r2SCAN meta-GGA predicts that KNa2CuAgAuAs2 in P-1 has a unit cell volume (Z = 1) of 181.5 Å³. DFT (PBEsol) gives LaAu$_{2}$ZnSi$_{2}$ in P$\bar{3}$m1, No. 164 a unit cell volume (Z = 1) of 111.7 Å³. r²SCAN+rVV10 predicts that 3R-NbSe$_{2}$ has a unit cell volume (hexagonal axes, 9 atoms) of 203.0 Å³. r2SCAN meta-GGA gives Nb$_{8}$In in I4/mmm, No. 139 a unit cell volume of 332.1 Å³ and a number of formula units Z of 2.